| formula | symmetry | case | method | result |
|---|---|---|---|---|
| B2H6 | P21/c | - | hybrid DFT (HSE06) | theoretical least direct gap 6.96 eV |
| Cu2BeHfTe4 | P-42m | - | DFT (r2SCAN) | electronic permittivity 7.72; lowest optical vibration at Γ 65 cm⁻¹; highest vibration at Γ, with the longitudinal shift 432 cm⁻¹; polar coupling factor 1/ε∞ − 1/ε0 0.0122 |
| VWO5 | I4mm | using the ZrWO5 cell parameters | DFT (r2SCAN) | density of states within about 0.2 eV of the Fermi level 0.353 states/eV per atom; spin polarisation near the Fermi level 99.98 %; largest spin moment on one atom 1.079 μB |
| La3SiBr3 | Pm-3m | - | DFT (r2SCAN) | resistivity at 300 K of a square wire 8 nm wide in r2SCAN 68.6 μΩ cm |
| Li2GeAs2 | Ibam | - | DFT (r2SCAN) | density 3.73 g/cm³; cohesive energy 2.98 eV/atom |
| YTi2O5F | Pmc21 | - | DFT (r2SCAN) | formation energy -3.55 eV/atom |
| LiCu2Ge | Fm-3m | - | r2SCAN, Reuss's bound at 300 K | Reuss bulk modulus at 300 K by r2SCAN 92.4 GPa |
| Ce2(CN2)N2 | P-3m1 | - | r2SCAN+rVV10 | formation energy -1.27 eV/atom |